DFT results

KSi<sub>2</sub>P<sub>3</sub> in C2/c
functional: revPBE+D3
unit cell volume: 2078 Å³
number of formula units Z: 16

Rb<sub>3</sub>SeS<sub>2</sub> in P-62m
functional: r²SCAN+rVV10
unit cell volume (Z = 2): 423.6 Å³

Hf2Rh2BiAs in Pm
functional: r²SCAN
unit cell volume: 481.0 Å³
number of formula units Z: 4

BaAg2ZnSi in Imm2
functional: PBEsol
unit cell volume: 218.0 Å³
number of formula units Z: 2
volume per atom: 21.80 Å³

Ca<sub>3</sub>Ag<sub>2</sub>Sn<sub>4</sub> in C2/m
functional: r²SCAN
unit cell volume: 476.6 Å³
number of atoms in the cell: 18
volume per atom: 26.48 Å³

monoclinic Bi2 Ir1 in C2/m
functional: PBEsol
unit cell volume (Z = 4): 302.3 Å³

PtRh in R-3m
functional: r²SCAN
unit cell volume (hexagonal axes, Z = 3): 87.39 Å³

Pd<sub>3</sub>CuAg<sub>2</sub>O<sub>6</sub> in P2/m
functional: PBEsol+U
unit cell volume (12 atoms): 152.0 Å³